First-principles data

We ran HISS on Co₂ZnGe₂ [P3̄m1] (on the lattice of Co2SiGe2) and found that its lowest zone-centre optic mode frequency (negative when imaginary) is 160.1 cm^-1. When sodium disilicate [P2₁/c] (at 600 K) is calculated with DFT (r2SCAN), the intragranular κ_lat along the a axis (grain size 100 nm) is 2.5 W/m-K, the phonon thermal conductivity in the b direction inside one 100 nm grain is 2.8 W/m-K and the lattice contribution to the thermal conductivity along c within one grain of size 100 nm is 1.2 W/m-K. When Y₂Ni₃RhSi₄ [P4̄m2] is calculated with DFT (r2SCAN), the reflectivity (450 nm) is 44 %, the reflectivity (550 nm) is 48 %, the reflectivity (633 nm) is 50 % and the reflectivity (650 nm) is 52 %. We ran DFT (r2SCAN) on K₃LaBi₂O₆ [P3̄m1] and found that its theoretical Eg (direct) is 3.65 eV and its theoretical Eg (with SOC) is 3.47 eV. We ran PET-OMat-S (machine-learned potential) on CeAu₄ZnGa [P4₂/mmc] and found that its largest normal-mode wavenumber at the simulation cell's Brillouin-zone center is 190.3 cm^-1 and its relative energy vs. I4̄m2 ordering is -1.825 meV/atom. When C6H18Cl4N2Pt [P21/c] is calculated with r2SCAN+rVV10, the bulk-to-shear modulus ratio is 1.69, the P-wave velocity VP is 3.06 km/s, the shear sound velocity is 1.76 km/s, the average sound velocity is 1.95 km/s, the Debye temperature is 269 K and the amorphous limit of the lattice thermal conductivity is 0.79 W/m-K. We ran r2SCAN with HSE06 band edges on Dy on Ag's site in Ag2MgSiS4 [I-4] (site 2c at 0 0.5 0.25) (remark: further charges may be stable; 4f levels left out) and found that its (2+/+) level relative to the valence band maximum is 1.94 eV, its (2+/+) level's depth below the conduction band minimum is 0.99 eV, its (+/0) level relative to the valence band maximum is 2.55 eV and its (+/0) level's depth below the conduction band minimum is 0.38 eV. When hole carriers in pyrite-type platinum diarsenide is calculated with HSE06 with spin–orbit coupling, the 900 K Seebeck coefficient when doped to 1e+18 carriers per cubic centimeter is 170 μV K⁻¹, the 900 K Seebeck coefficient when doped to 1e+19 carriers per cubic centimeter is 448 μV K⁻¹, the 900 K Seebeck coefficient when doped to 1e+20 carriers per cubic centimeter is 284 μV K⁻¹ and the 900 K Seebeck coefficient when doped to 1e+21 carriers per cubic centimeter is 121 μV K⁻¹. When Y₂FeB₁₀ [Pbam] is calculated with DFT (r2SCAN), the interband part of Im ε(ω) at a photon energy of 3 eV is 12 and the interband part of Im ε(ω) at a photon energy of 5 eV is 9.4. When the I4mm BaSrTi₂O₆(110) [perovskite (100)]/Pnma Sr₂Sn(001) interface is calculated with r2SCAN+rVV10, the shortest distance across the interface is 2.45 Å. We ran r2SCAN+U on Mg₃FeAl₁₂Si₄O₂₄(BO₃)₄ [Pm] and found that its mean atomic volume is 10.9 A^3/atom. We ran DFT (PBEsol) on TlCuBiCl₆ [C2] and found that its G_VRH is 4.79 GPa, its E_Hill is 12.93 GPa, its maximum local spin moment is 0.492 Bohr magnetons, its Hill-averaged Poisson ratio is 0.349, its polycrystalline longitudinal sound velocity is 2.188 km/s and its aggregate shear-wave velocity VS is 1.054 km/s. We ran DFT (r2SCAN) on Hf₅Ru₆In [Immm] and found that its G is 106 GPa, its E is 271 GPa, its transverse contraction ratio is 0.28, its theoretical density is 13.4 g cm⁻³, its bulk modulus under hydrostatic loading is 208 GPa and its elastic anisotropy index Aᵁ is 0.13. When C₂H₇N [P2₁/c] is calculated with r2SCAN+rVV10, the hole eff. mass (b direction) is 6.0 m0, the hole effective mass mh* at 5° from the (100) normal is 9.0 m0 and the hole effective mass at 5 degrees from the crystallographic c direction is 29 m0. When PrPd2Ge [Pnma] is calculated with DFT (r2SCAN), the mean atomic volume is 19.4 A^3/atom. When Sr₃ZnGe₂O₈ [P3̄m1] is calculated with hybrid DFT (HSE06), the theoretical Eg (direct) is 5.22 eV and the theoretical Eg (with SOC) is 5.14 eV.